- Ta3Cu2 in I4/mmm: optB86b-vdW volume of the conventional unit cell 155.7 Å³, number of atoms in the cell 10, volume per atom 15.57 Å³
- Hf2CoIn in P4/mmm: PET-OMat-S (machine-learned potential) unit cell volume 75.08 Å³, number of formula units Z 1, volume per atom 18.77 Å³
- C2H8Cl2N4O2Zn in P-1: r²SCAN+D3(BJ) volume of the unit cell (38 atoms) 420.3 Å³
- TaNb3As4 in C2: GGA-PBEsol unit cell volume 273.9 Å³, number of formula units Z 2
- RbBiTe2 in R-3m: PET-OMat-S (machine-learned potential) conventional cell volume (hexagonal axes, Z = 3) 479.4 Å³
- BiSbTeSe2 in R3m: r²SCAN+rVV10 cell volume (hexagonal axes, 15 atoms) 449.7 Å³, volume per atom 29.98 Å³
- Ga3GeSbAs2 in Imm2: r²SCAN unit cell volume (Z = 4) 684.3 Å³, volume per atom 24.44 Å³
- TaCrPt2 in P4/mmm: r²SCAN unit cell volume 60.56 Å³, number of atoms in the cell 4, volume per atom 15.14 Å³
- melilite-type Ba2ZnGe2O7: r²SCAN volume of the conventional unit cell (Z = 2) 390.0 Å³, volume per atom 16.25 Å³
- Cu2HgSnTe2Se2 in Fmm2: GGA-PBEsol cell volume V 856.3 Å³, number of atoms in the cell 32, volume per atom 26.76 Å³
- Pb8Se5S in C2/m: HSE conventional cell volume 824.1 Å³, number of atoms in the cell 28
- CoCu in Pm-3m: mBEEF (remark: doubtful: the cell isn't fully relaxed) unit cell volume 22.17 Å³, number of atoms in the cell 2
- NbBGe2 in R3m: PET-OMat-S (machine-learned potential) cell volume V (hexagonal axes) 186.8 Å³, number of atoms in the cell 12
- ZnIn2SnO6 in R-3: SevenNet-l3i5 (machine-learned potential) volume of the conventional unit cell (hexagonal axes) 388.3 Å³, number of formula units Z 3
- TiAu9 in C2/m: PET-OMat-S (machine-learned potential) volume of the unit cell 353.6 Å³, number of formula units Z 2, volume per atom 17.68 Å³
- Zr2SnS5Te in P1: rVV10 volume of the unit cell (Z = 1) 230.0 Å³
- PtHgSi2 in P-3m1: DFT-LDA volume of the conventional unit cell (Z = 1) 73.09 Å³, volume per atom 18.27 Å³
- Sr4AsSbBr2 in P2/m: GGA-PBEsol unit cell volume (8 atoms) 269.5 Å³
- NaGeSbO5 in C2/c: HSE cell volume V 397.4 Å³, number of formula units Z 4, volume per atom 12.42 Å³
- Sc2SnSiSe6 in P-1: r²SCAN+rVV10 cell volume V 549.8 Å³, number of formula units Z 2, volume per atom 27.49 Å³
- Pd4AuSnAs2 in Immm: GGA-PBEsol unit cell volume 268.3 Å³, number of atoms in the cell 16, volume per atom 16.77 Å³
- titanium trisulphide in Cmcm: rev-vdW-DF2 volume of the unit cell 297.6 Å³, number of formula units Z 4, volume per atom 18.60 Å³
- chromium(III) oxide chloride in Pmmn: r²SCAN+U+rVV10 volume of the conventional unit cell (6 atoms) 94.86 Å³
- InGa3S4 in P3m1: PET-OMat-S+D3(BJ) (machine-learned potential) volume of the conventional unit cell 180.0 Å³, number of formula units Z 1